With DFT-r2SCAN, we obtain for Pd4Pt4Bi (I4/mmm) a Pd-4d N(E$_{F}$) per eV per Pd atom of 0.75, a Pt-5d N(E$_{F}$) per eV per Pt atom of 1.15, a Bi-6s N(E$_{F}$) per eV per Bi atom of 0.16 and a Bi-6p N(E$_{F}$) per eV per Bi atom of 0.17.

With DFT-r2SCAN, we obtain for Ti$_{2}$Nb$_{2}$GaC$_{3}$ (P6$_{3}$/mmc) a Ti-3d N(E$_{F}$) per eV per Ti atom of 1.20, a Nb-4d N(E$_{F}$) per eV per Nb atom of 0.69, a Ga-4s N(E$_{F}$) per eV per Ga atom of 0.012, a Ga-4p N(E$_{F}$) per eV per Ga atom of 0.21 and a C-2p N(E$_{F}$) per eV per C atom of 0.16.

With DFT-r2SCAN, we obtain for GdEr$_{4}$Al$_{15}$ (R-3m) a Gd-5d N(E$_{F}$) per eV per Gd atom of 0.36, a Gd-4f N(E$_{F}$) per eV per Gd atom of 0.038, an Er-5d N(E$_{F}$) per eV per Er atom of 0.41 and an Al-3p N(E$_{F}$) per eV per Al atom of 0.17.

Calculations on Ni$_{5}$Cu (Cmmm) with DFT-r2SCAN yield a Ni-3d N(E$_{F}$) per eV per Ni atom of 1.23 and a Cu-3d N(E$_{F}$) per eV per Cu atom of 0.34.